First-principles data

IrMnO6Rh (P-31c, #163) by r²SCAN+U => heat of formation -1.18 eV per atom
Ca2N3Ta (Cmc2_1, #36) by r²SCAN => heat of formation -1.48 eV per atom
Ca3Fe2I2O5 (I4/mmm, #139) by GGA-PBEsol (remark: doubtful) => heat of formation -2.03 eV per atom
BaRu2Sb2 (I4/mmm) by r²SCAN+rVV10 => heat of formation -0.52 eV per atom